Calculated properties

We ran r²SCAN+rVV10 on C16H14O7 (space group P-1) and found that its volume is 9.6 Å³ per atom.

We ran r²SCAN on La2Pt4Al3Ge (space group P-4m2) and found that its Al 3p electron count per atom (filled states) is 2.0, its Al 3p-band center vs. EF (occupied states) is -3.30 eV, its Ge 4s electron count per atom (filled states) is 1.4, its Ge 4s-band center vs. EF (occupied states) is -9.00 eV, its Ge 4p electron count per atom (filled states) is 2.8 and its Ge 4p-band center vs. EF (occupied states) is -3.56 eV.

When TiFeAl (space group Pnma) is calculated with r²SCAN, the electric field gradient (EFG) Vzz at titanium nuclei is 1.91 ×10²¹ V/m², the asymmetry parameter η of the Ti EFG tensor is 0.06, the Ti quadrupolar coupling constant CQ (absolute value) is 11.4 MHz, the highest Ti NQR frequency is 2.45 MHz, the electric field gradient (EFG) Vzz at iron nuclei is 5.65 ×10²¹ V/m² and the asymmetry parameter η of the Fe EFG tensor is 0.05.

We ran r²SCAN on Mg2Ni3Ge (space group P63/mmc) and found that its G is 74.5 GPa, its Young's modulus is 188 GPa, its Poisson's ratio is 0.26, its crystal density is 6.15 g/cc, its bulk modulus (K) is 131 GPa and its universal anisotropic index is 0.25.

We ran r²SCAN+rVV10 on non-crystalline SiN0.613 (2.821 g/cc) (remark: a learned potential made the glass) and found that its constant-volume specific heat (harmonic approximation, 500 K) is 0.906 kJ/(kg K) and its constant-volume specific heat (harmonic approximation, 600 K) is 0.956 kJ/(kg K).

When MgHg2Cd2Se5 (space group I-4m2) is calculated with HSE, the theoretical E_gap is 0.97 eV.

We ran r²SCAN+rVV10 on Sr3TeSe2 (space group Immm) and found that its average QTAIM charge of Sr is 1.50 e, its average QTAIM charge of Te is -1.46 e and its average QTAIM charge of Se is -1.52 e.

When MnAlPb (space group P4/nmm) is calculated with GGA-PBEsol, the compression modulus is 79 GPa.

When Mg2Al2Se5 (space group P-3m1) is calculated with r²SCAN+rVV10 and r²SCAN, the Fröhlich polaron constant α of conduction electrons is 0.693, the electron polaron stabilization energy is 27 meV, the electron polaron effective mass is 0.24 m_0 and the average LO phonon energy is 38 meV.

When SrNi2P4 (space group Fddd) is calculated with r²SCAN, the unscreened plasma energy ħω_pl is 2.9 eV, the rms Fermi velocity is 0.40 ×10⁶ m/s, the N(EF) for both spins is 0.34 per eV per atom, the electron–phonon coupling constant λ is 0.31, the transport electron-phonon coupling constant is 0.34 and the median phonon energy weighted by α_tr²F(ω)/ω is 18 meV.

We ran r²SCAN on BaZn2Si2O7 (space group Cmcm) and found that its Zn quadrupolar coupling constant CQ (absolute value) is 3.39 MHz, its highest Zn NQR frequency is 0.919 MHz, its electric field gradient (EFG) Vzz at silicon nuclei is 3.11 ×10²¹ V/m² and its asymmetry parameter η of the Si EFG tensor is 0.59.

We ran r²SCAN+U on Li5Fe3O8 (space group Cmc21) and found that its formation energy from the elements is -1.82 eV atom⁻¹.